Task: estimate the r²SCAN result for K4TiSiS6 (space group Cm) (gap: HSE06, wavelength: 589, thickness: 500).
Answer: theoretical Kane energy E_P of the lowest direct interband transition 0.01 eV

Q: What does r²SCAN+rVV10 give for Hg3Nb2O2F8 (space group P1, triclinic)?
A: The theoretical Kane energy E_P of the lowest direct interband transition is 3.41 eV.